First-principles data

We ran r²SCAN on orthorhombic CaLa3Au2 [Pmc21, orthorhombic] and found that its unscreened plasma energy of free electrons is 2.30 eV, its least unscreened plasma energy over polarisations is 1.99 eV, its lowest plasmon is 11.02 eV, its plasmonic quality −ε1/ε2 at 633 nm is 0.48, its sunlight absorbed by an opaque piece is 40 % and its daylight through a 10 nm film is 31 %.
When tetragonal TaFe2Pd [P4/mmm, tetragonal] is calculated with r²SCAN, the unscreened plasma energy of free electrons is 4.08 eV, the lowest plasmon is 15.22 eV, the sunlight absorbed by an opaque piece is 43 %, the daylight through a 10 nm film is 11 %, the width of hyperbolic range is 0.00 eV and the mean interband ε2 from 800 to 2500 nm is 27.
We ran r²SCAN on monoclinic Hf6CN5 [C2/m, monoclinic] and found that its unscreened plasma energy of free electrons is 6.48 eV, its least unscreened plasma energy over polarisations is 5.92 eV, its lowest plasmon is 3.12 eV, its width of clear window above plasmon is 0.00 eV, its plasmonic quality −ε1/ε2 at 633 nm is 6.0 and its sunlight absorbed by an opaque piece is 15 %.
When orthorhombic Y3Mg9Rh2 [Immm, orthorhombic] is calculated with r²SCAN, the unscreened plasma energy of free electrons is 3.05 eV, the least unscreened plasma energy over polarisations is 2.91 eV, the lowest plasmon is 11.57 eV, the plasmonic quality −ε1/ε2 at 633 nm is 0.70, the sunlight absorbed by an opaque piece is 33 % and the daylight through a 10 nm film is 34 %.
When tetragonal NbPt4Zn3 [P4/mmm, tetragonal] is calculated with r²SCAN, the unscreened plasma energy of free electrons is 5.89 eV, the least unscreened plasma energy over polarisations is 5.77 eV, the lowest plasmon is 18.99 eV, the plasmonic quality −ε1/ε2 at 633 nm is 0.27, the sunlight absorbed by an opaque piece is 35 % and the daylight through a 10 nm film is 23 %.
We ran r²SCAN on Zn3GaAl [C2/m] and found that its unscreened plasma energy of free electrons is 6.99 eV, its least unscreened plasma energy over polarisations is 6.77 eV, its lowest plasmon is 13.46 eV, its plasmonic quality −ε1/ε2 at 633 nm is 1.1, its sunlight absorbed by an opaque piece is 17 % and its daylight through a 10 nm film is 9 %.
When SrCaPtAg [Amm2] is calculated with r²SCAN, the unscreened plasma energy of free electrons is 4.09 eV, the least unscreened plasma energy over polarisations is 3.25 eV, the lowest plasmon is 6.36 eV, the plasmonic quality −ε1/ε2 at 633 nm is 0.20, the sunlight absorbed by an opaque piece is 49 % and the daylight through a 10 nm film is 36 %.
When orthorhombic ScTiNi2H6 [Amm2, orthorhombic] is calculated with r²SCAN, the unscreened plasma energy of free electrons is 3.83 eV, the least unscreened plasma energy over polarisations is 2.68 eV, the lowest plasmon is 11.82 eV, the sunlight absorbed by an opaque piece is 52 %, the daylight through a 10 nm film is 32 % and the width of hyperbolic range is 0.00 eV.
We ran r²SCAN on orthorhombic La2Pd5Al3 [Ibam, orthorhombic] and found that its unscreened plasma energy of free electrons is 3.15 eV, its least unscreened plasma energy over polarisations is 2.80 eV, its lowest plasmon is 12.28 eV, its plasmonic quality −ε1/ε2 at 633 nm is 0.43, its sunlight absorbed by an opaque piece is 38 % and its daylight through a 10 nm film is 31 %.
When rhombohedral Y3MgRh4 [R-3m, rhombohedral] is calculated with r²SCAN, the unscreened plasma energy of free electrons is 4.91 eV, the least unscreened plasma energy over polarisations is 4.84 eV, the lowest plasmon is 11.93 eV, the plasmonic quality −ε1/ε2 at 633 nm is 0.52, the sunlight absorbed by an opaque piece is 40 % and the daylight through a 10 nm film is 41 %.
We ran r²SCAN on tetragonal Dy7Co4InGe12 [P4/m, tetragonal] and found that its unscreened plasma energy of free electrons is 2.44 eV, its least unscreened plasma energy over polarisations is 1.64 eV, its lowest plasmon is 16.34 eV, its sunlight absorbed by an opaque piece is 47 %, its daylight through a 10 nm film is 21 % and its width of hyperbolic range is 0.00 eV.
We ran r²SCAN on tetragonal La2Pd3GaAl4 [P-4m2, tetragonal] and found that its unscreened plasma energy of free electrons is 3.99 eV, its least unscreened plasma energy over polarisations is 2.34 eV, its lowest plasmon is 13.15 eV, its plasmonic quality −ε1/ε2 at 633 nm is 0.39, its sunlight absorbed by an opaque piece is 38 % and its daylight through a 10 nm film is 30 %.
We ran r²SCAN on rhombohedral Pd2PtBi4 [R-3m, rhombohedral] and found that its unscreened plasma energy of free electrons is 6.12 eV, its least unscreened plasma energy over polarisations is 5.68 eV, its lowest plasmon is 13.60 eV, its plasmonic quality −ε1/ε2 at 633 nm is 0.80, its sunlight absorbed by an opaque piece is 29 % and its daylight through a 10 nm film is 26 %.
When monoclinic CuAsTe [C2/m, monoclinic] is calculated with r²SCAN, the unscreened plasma energy of free electrons is 2.93 eV, the least unscreened plasma energy over polarisations is 1.54 eV, the lowest plasmon is 16.49 eV, the sunlight absorbed by an opaque piece is 52 %, the daylight through a 10 nm film is 33 % and the width of hyperbolic range is 0.32 eV.
We ran r²SCAN on orthorhombic CaPd2Ge [Pnma, orthorhombic] and found that its unscreened plasma energy of free electrons is 3.69 eV, its least unscreened plasma energy over polarisations is 3.31 eV, its lowest plasmon is 12.63 eV, its sunlight absorbed by an opaque piece is 47 %, its daylight through a 10 nm film is 28 % and its width of hyperbolic range is 0.00 eV.
When orthorhombic Mg6Rh5Sn [Immm, orthorhombic] is calculated with r²SCAN, the unscreened plasma energy of free electrons is 4.07 eV, the least unscreened plasma energy over polarisations is 3.71 eV, the lowest plasmon is 15.04 eV, the plasmonic quality −ε1/ε2 at 633 nm is 0.66, the sunlight absorbed by an opaque piece is 35 % and the daylight through a 10 nm film is 30 %.
We ran r²SCAN on orthorhombic Sc3NiAg [Fmmm, orthorhombic] and found that its unscreened plasma energy of free electrons is 2.94 eV, its least unscreened plasma energy over polarisations is 2.26 eV, its lowest plasmon is 12.37 eV, its plasmonic quality −ε1/ε2 at 633 nm is 0.35, its sunlight absorbed by an opaque piece is 42 % and its daylight through a 10 nm film is 39 %.
We ran r²SCAN on Mn2CoAl3 [P4/mmm] and found that its unscreened plasma energy of free electrons is 3.04 eV, its least unscreened plasma energy over polarisations is 2.95 eV, its lowest plasmon is 18.49 eV, its sunlight absorbed by an opaque piece is 44 %, its daylight through a 10 nm film is 29 % and its width of hyperbolic range is 0.00 eV.
We ran r²SCAN on hexagonal LuCd2 [P6/mmm, hexagonal] and found that its unscreened plasma energy of free electrons is 6.08 eV, its least unscreened plasma energy over polarisations is 5.41 eV, its lowest plasmon is 5.21 eV, its plasmonic quality −ε1/ε2 at 633 nm is 0.68, its sunlight absorbed by an opaque piece is 37 % and its daylight through a 10 nm film is 42 %.
When Cu3Au-type ScIr3 is calculated with r²SCAN, the unscreened plasma energy of free electrons is 6.47 eV, the lowest plasmon is 12.85 eV, the plasmonic quality −ε1/ε2 at 633 nm is 0.32, the sunlight absorbed by an opaque piece is 30 %, the daylight through a 10 nm film is 16 % and the mean interband ε2 from 800 to 2500 nm is 58.
When cubic CaYMgAl [F-43m, cubic] is calculated with r²SCAN, the unscreened plasma energy of free electrons is 2.78 eV, the lowest plasmon is 11.69 eV, the plasmonic quality −ε1/ε2 at 633 nm is 0.15, the sunlight absorbed by an opaque piece is 43 %, the daylight through a 10 nm film is 27 % and the mean interband ε2 from 800 to 2500 nm is 36.
We ran r²SCAN on trigonal YAgAu2Ga2 [P-3m1, trigonal] and found that its unscreened plasma energy of free electrons is 5.94 eV, its least unscreened plasma energy over polarisations is 5.39 eV, its lowest plasmon is 12.60 eV, its plasmonic quality −ε1/ε2 at 633 nm is 0.78, its sunlight absorbed by an opaque piece is 33 % and its daylight through a 10 nm film is 37 %.
We ran r²SCAN on trigonal RhCu3Al6 [P3m1, trigonal] and found that its unscreened plasma energy of free electrons is 5.18 eV, its least unscreened plasma energy over polarisations is 3.14 eV, its lowest plasmon is 16.81 eV, its sunlight absorbed by an opaque piece is 43 %, its daylight through a 10 nm film is 20 % and its width of hyperbolic range is 0.08 eV.
We ran r²SCAN on tetragonal ZrNbNi2Ge4 [P4mm, tetragonal] and found that its unscreened plasma energy of free electrons is 2.81 eV, its least unscreened plasma energy over polarisations is 2.30 eV, its lowest plasmon is 18.39 eV, its sunlight absorbed by an opaque piece is 44 %, its daylight through a 10 nm film is 20 % and its width of hyperbolic range is 0.00 eV.